Computed values

formula & space group & functional & conventional cell volume [Å³] & number of atoms in the cell \\
\hline
cubic K$_2$AuI (potassium gold iodide) & Fm-3m, no. 225 & SevenNet-l3i5 (machine-learned potential) & 610.9 & 16 \\